cubic In₇Cd (Fm-3m, #225) by HSE06 hybrid DFT → cell volume (Z = 4) 839.4 Å³, volume per atom 26.23 Å³
monoclinic ZrHfGe₂ (P2₁/m, #11) by r2SCAN meta-GGA → cell volume 147.7 Å³, number of formula units Z 2, volume per atom 18.46 Å³
rhombohedral AuRb₂Cs₃SbAs (R3m, #160) by r2SCAN meta-GGA → cell volume (hexagonal axes, Z = 3) 981.1 Å³
tetragonal tungsten triselenide (WSe₃) (P4/ncc, #130) by PBE+D3(BJ) → cell volume (Z = 4) 446.6 Å³
hexagonal ordered W₀.₅Mo₀.₅S₂ (P-6m2, #187) by rev-vdW-DF2 → cell volume 107.9 Å³, number of atoms in the cell 6
orthorhombic HgBaSe₂ (Pmc2₁, #26) by optB88-vdW → cell volume (16 atoms) 506.4 Å³
tetragonal Al₂CuRh (P4/mmm, #123) by GAM → cell volume (4 atoms) 54.00 Å³
hexagonal lithium iron dioxide (LiFeO₂) (P6₃mc, #186) by HSE06 hybrid DFT → cell volume 78.56 Å³, number of formula units Z 2, volume per atom 9.820 Å³
cubic Al₁₂Y (Fm-3m, #225) by DFT (PBEsol) → cell volume (Z = 4) 1283 Å³
trigonal Li₄H₂Te₃ (P-3m1, #164) by r2SCAN+D4 → cell volume 207.6 Å³, number of formula units Z 1
trigonal Al₂GaPN₂ (P3m1, #156) by PET-OMAD-S (machine-learned potential) → cell volume (Z = 1) 79.91 Å³
rhombohedral AlSc₂LaO₆ (R3, #146) by SevenNet-l3i5+D3(BJ) (machine-learned potential) → cell volume (hexagonal axes) 346.8 Å³, number of formula units Z 3
orthorhombic SiSn₂GeO₈ (Cmm2, #35) by r2SCAN meta-GGA → cell volume 246.3 Å³, number of formula units Z 2, volume per atom 10.26 Å³
rhombohedral CoBa₄O₆ (R-3c, #167) by r2SCAN+rVV10 → cell volume (hexagonal axes, Z = 6) 1087 Å³, volume per atom 16.47 Å³
monoclinic MnCoLi₃O₆ (C2, #5) by r2SCAN+U → cell volume (22 atoms) 197.6 Å³
trigonal LuY₃La₂O₉ (P3m1, #156) by SevenNet-l3i5 (machine-learned potential) → cell volume 219.0 Å³, number of atoms in the cell 15, volume per atom 14.60 Å³
CdI2-type nickel(IV) oxide by r2SCAN+rVV10 → cell volume (3 atoms) 28.85 Å³
rhombohedral strontium silicofluoride (SrSiF₆) (R-3, #148) by vdW-DF3-opt1 → cell volume (hexagonal axes, 24 atoms) 318.8 Å³
tetragonal GaAg₂BaSe₄ (I-42m, #121) by PET-OMAD-S (machine-learned potential) → cell volume 402.2 Å³, number of atoms in the cell 16
Zn3NiS4 (Pm-3m) by r2SCAN meta-GGA → cell volume 125.4 Å³, number of atoms in the cell 8
orthorhombic IrW (Cmmm, #65) by DFT (PBEsol) → cell volume 119.0 Å³, number of atoms in the cell 8
Ta2Mo4C3N3 (P3m1) by r2SCAN+SOC → cell volume 123.9 Å³, number of atoms in the cell 12
monoclinic InZnPd₂Pt₄Mg₈ (P2/m, #10) by HSE06 hybrid DFT → cell volume (16 atoms) 263.6 Å³
La3Sb (Pm-3m) by PET-OMAD-S (machine-learned potential) → cell volume (Z = 1) 118.7 Å³, volume per atom 29.68 Å³
CoNi6Al (P4/mmm) by EAM (force field) → cell volume 91.89 Å³, number of atoms in the cell 8
tetragonal SnGa₂Zn₂ (I4/mmm, #139) by r2SCAN meta-GGA → cell volume 188.9 Å³, number of formula units Z 2, volume per atom 18.89 Å³
monoclinic TaHf₃S₂Te₃Se₃ (Pm, #6) by r2SCAN+D3(BJ) → cell volume (12 atoms) 310.3 Å³
L10 PtV by HISS → cell volume (2 atoms) 27.46 Å³
monoclinic SnAc₃Se₂ (C2/c, #15) by r2SCAN+rVV10 → cell volume 823.0 Å³, number of formula units Z 4
Cs2ScGaCl6 (Fm-3m) by r2SCAN+rVV10 → cell volume (40 atoms) 1210 Å³
ScNaF4 (P4/mmm) by rev-vdW-DF2 → cell volume 70.83 Å³, number of formula units Z 1, volume per atom 11.81 Å³
tetragonal TaTiAlN₄ (I4/mmm, #139) by r2SCAN meta-GGA → cell volume (Z = 4) 290.1 Å³